Computed values

According to HSE06, tetragonal Fr2NaGaCl5F (space group I4mm, no. 107) (remark: doubtful: it includes the strain energy of another functional's geometry) has an energy of mixing from Fr2NaGaF6 and Fr2NaGaCl6 in the Fm-3m structure of 13.72 meV/atom.

According to r²SCAN, orthorhombic SrScAsH2 (space group Cmcm, no. 63) has a states at the Fermi level per eV per atom of its element (Sr 4d) of 0.001, a states at the Fermi level per eV per atom of its element (Sc 3d) of 0.010, a states at the Fermi level per eV per atom of its element (As 4s) of 0.00, a states at the Fermi level per eV per atom of its element (As 4p) of 0.011 and a states at the Fermi level per eV per atom of its element (H 1s) of 0.001.

At the r2SCAN+rVV10 level, a LaCrO3 (100)/ZnSe (110) junction shows a work of separation of 1.25 J/m², a shortest distance across of 1.98 Å and an interface dipole of -1.50 eV.

At the r²SCAN level, Ta2RuSi2 (space group P4/mbm) shows a states at Fermi level with spin-orbit coupling of 0.16 per eV per atom and a cohesive energy with spin-orbit coupling of 6.69 eV/atom.